Ag2NpO4 (C2/m) by r²SCAN+U → ΔEf -1.7 eV atom⁻¹
C16H24Br4N2Zn (P1) by r²SCAN+rVV10 → hull distance 84 meV per atom, atomization energy per atom 4.43 eV atom⁻¹, mass density 2.04 g/cc
NbBa2Li3N4 (C2/c) by DFT (r2SCAN) → hull distance 4 meV per atom, atomization energy per atom 4.43 eV atom⁻¹, mass density 4.79 g/cc
Mn3Ag2Br8 (R-3m) by r²SCAN+U+rVV10 → EFG tensor eigenvalue Vzz for Ag -3.13 ×10²¹ V/m², asymmetry parameter η of the Ag EFG tensor 0.00, EFG tensor eigenvalue Vzz for Mn 0.183 ×10²¹ V/m², asymmetry parameter η of the Mn EFG tensor 0.80, Mn quadrupolar coupling magnitude 1.46 MHz, highest Mn NQR frequency 0.400 MHz
Ga3BN2P2 (Pm) by DFT (r2SCAN) → cell volume per atom 14 Å^3/atom
Ni2HfSi2 (I4/mmm), manganese-for-nickel substitution, 1 out of 10 by DFT (r2SCAN) → lattice parameter a 3.725 Å, c lattice constant 9.637 Å, ⟨dNN⟩ (dopant site, 4-fold coordination) 2.250 Å, per-atom volume change ΔV/V0 0.245 %
Al2Ni3Ca (P6/mmm), at a pressure of 2 GPa by DFT (LDA) → calculated energy gap 0.0 eV
Ag2Cu3Ni (P-3m1), uniaxial [0001] strain of +2%, laterally clamped by PET-OMAD-S (machine-learned potential) → strain energy Es 3.595 meV per atom, uniaxial stress (+ tensile, − compressive) 4.298 GPa
Pd6TiHf2Zr3 (Cmmm) by PET-MAD-S 1.6 (machine-learned potential) → ΔEf -0.6 eV atom⁻¹
Au2LaRbBr6 (R3) by EV93 → average electron effective mass 0.33 m_e
SnPb2At6 (C2/m) by r²SCAN+rVV10 → hull distance 0.0 meV per atom, mass density 7.53 g/cc, ΔHf (incl. SOC) -0.375 eV atom⁻¹
PdRhAs (P4/nmm) by DFT (r2SCAN) → magnetic moment per atom 0.0 Bohr magnetons per atom
NaRb3S2 (P-4m2), at the lattice parameters of Cs3NaS2 by hybrid DFT (HSE06) → calculated smallest direct gap 2.601 eV
AgNbO7Se2 (Cmcm), neutral oxygen vacancy, Wyckoff site 8g, x = 0.15, y = 0.04, z = 0.25, oxygen-rich environment by r²SCAN+rVV10 → energy of formation with atoms fixed at their unrelaxed positions 2.57 eV, net moment change 0.0 Bohr magnetons
CuSeS (P2/m) by DFT (r2SCAN) → Cu 3d PDOS at EF (states/eV/Cu atom) 0.38, Se 4p PDOS at EF (states/eV/Se atom) 0.43, S 3p PDOS at EF (states/eV/S atom) 0.47
AgAlTi2 (P4/mmm) by EAM (force field) → highest zone-center phonon frequency of the computed cell 280.5 1/cm, enthalpy of mixing ΔH_mix from the P4/mmm end members TiAl and TiAg -7.361 meV per atom